{"compound": "rock-salt BaSe", "space_group": "Fm-3m, cubic", "method": "revPBE", "electronic dielectric constant": 5.06, "lab value": "electronic permittivity 4.97 (rock-salt)"}
{"compound": "BaNi2Si2", "space_group": "Cmcm", "method": "DFT (r2SCAN)", "magnetic moment per atom [μB/atom]": 0.00}
{"compound": "tetragonal Rh4Zn3Al", "space_group": "P4/mmm, tetragonal", "method": "DFT (r2SCAN)", "shear elastic modulus [GPa]": 95.9, "tensile modulus [GPa]": 248, "Poisson's ratio ν": 0.29, "ρ [g cm⁻³]": 9.95, "incompressibility K [GPa]": 202, "A^U": 0.29}
{"compound": "tetragonal CuGa5Se8", "space_group": "P-42m, tetragonal", "method": "hybrid DFT (HSE06)", "computed E_gap [eV]": 1.47}
{"compound": "orthorhombic LaCo2Ni3", "space_group": "Pmma, orthorhombic", "method": "DFT (r2SCAN)", "nickel 3d occupation number per atom": 8.8, "DOS-weighted average of E − EF over occupied Ni 3d states [eV]": -2.06}
{"compound": "AgAsSeO6", "space_group": "P312", "method": "DFT (r2SCAN)", "square root of the c-axis mean-square displacement (MSD) of O at 298 K [Å]": 0.101, "root mean square atomic displacement (O, ⊥ c, 298 K) [Å]": 0.081}
{"compound": "cubic NbNiCuZn", "space_group": "F-43m, cubic", "method": "DFT (r2SCAN)", "density of electronic states at εF [per eV per atom]": 0.35}
{"compound": "triclinic TiV3O8", "space_group": "P1, triclinic", "method": "r2SCAN+U", "ρ [g cm⁻³]": 3.92, "decomposition energy (negative if stable) [meV per atom]": 23}